Computed values

* Ti3WNi2 (P4/mmm): r2SCAN unit cell volume 85.60 Å³, number of formula units Z 1
* ZnY2GeN4 (I-42m): LDA unit cell volume 225.0 Å³, number of atoms in the cell 16, volume per atom 14.07 Å³
* Na3PtIn3O8 (R-3m): r2SCAN unit cell volume (hexagonal axes, 45 atoms) 582.3 Å³
* TiAg3 (I4/mmm): PBEsol unit cell volume 131.7 Å³, number of formula units Z 2, volume per atom 16.46 Å³
* MnFe2 (Fmmm): PBEsol unit cell volume (12 atoms) 128.4 Å³
* Ga₄P₂AsSb (R3m, rhombohedral): GFN1-xTB (tight binding) unit cell volume (hexagonal axes) 584.3 Å³, number of atoms in the cell 24
* EuZrSiO₅ (C2/c, monoclinic): r2SCAN unit cell volume 429.1 Å³, number of formula units Z 4
* Mg₇Bi₅ (R-3m, rhombohedral): r2SCAN+rVV10 unit cell volume (hexagonal axes, 36 atoms) 994.7 Å³
* tricalcium tungstate (Ca₃WO₆) (P2₁/c, monoclinic): r2SCAN+U unit cell volume (20 atoms) 257.0 Å³
* CaAuAl (P-62m, hexagonal): LDA unit cell volume 181.4 Å³, number of formula units Z 3
* SrPtZn (P4/nmm): PET-MAD-S 1.6 (machine-learned potential) unit cell volume (6 atoms) 137.9 Å³
* Na3CrNp3S8 (R-3m): r2SCAN unit cell volume (hexagonal axes, Z = 3) 1074 Å³
* AgCuBr₂ (R3m, rhombohedral): PET-OMat-S (machine-learned potential) unit cell volume (hexagonal axes) 321.3 Å³, number of formula units Z 3
* NbVP₂ (Imm2, orthorhombic): SevenNet-0 (machine-learned potential) unit cell volume (Z = 2) 118.8 Å³
* ZnSb₂ (C2/c, monoclinic): r2SCAN unit cell volume (48 atoms) 1460 Å³
* fcc protactinium: PBE unit cell volume (4 atoms) 101.1 Å³, volume per atom 25.27 Å³
* Sr4CuAg3 (Pmm2): r2SCAN unit cell volume (Z = 1) 246.5 Å³
* Tl3CaCdTa3O14 (R-3m): r2SCAN+rVV10 unit cell volume (hexagonal axes, 66 atoms) 863.3 Å³
* lanthanum orthoantimonate (LaSbO₄) (Pbcn, orthorhombic): PBEsol unit cell volume (Z = 4) 359.5 Å³, volume per atom 14.98 Å³
* Nb₂Pt (I4/mcm, tetragonal): r2SCAN unit cell volume 212.5 Å³, number of formula units Z 4, volume per atom 17.71 Å³
* Zr4TiZn (P4/mmm): OFR2 unit cell volume (6 atoms) 121.6 Å³
* Sc₂SnSiSe₆ (P-1, triclinic): r2SCAN+rVV10 unit cell volume (40 atoms) 1078 Å³
* FeB₃O₆ (R-3c, rhombohedral): r2SCAN+U unit cell volume (hexagonal axes) 659.4 Å³, number of atoms in the cell 60
* Hf₅CrCo₄ (P4/mmm, tetragonal): PET-OMat-S (machine-learned potential) unit cell volume (10 atoms) 158.9 Å³
* HfZn (P4/mmm): r2SCAN unit cell volume 35.25 Å³, number of formula units Z 1
* gallium (Ga) (Pa-3, cubic): PET-OMAD-S (machine-learned potential) unit cell volume (8 atoms) 144.4 Å³
* Hf2TiSiC4 (P3m1): SCAN+rVV10 unit cell volume (Z = 1) 109.0 Å³
* SrCeAsP (R3m, rhombohedral): r2SCAN+rVV10 unit cell volume (hexagonal axes) 328.6 Å³, number of formula units Z 3
* LiSc₄Pt₃ (I4/mmm, tetragonal): r2SCAN unit cell volume (Z = 2) 285.1 Å³
* ZnLaScCd (F-43m, cubic): PBEsol unit cell volume (Z = 4) 379.1 Å³
* Ag2HgI4 (I-42m): GFN1-xTB (tight binding) unit cell volume 534.7 Å³, number of atoms in the cell 14, volume per atom 38.19 Å³
* CuZrO3 (P21/m): r2SCAN unit cell volume (Z = 2) 111.9 Å³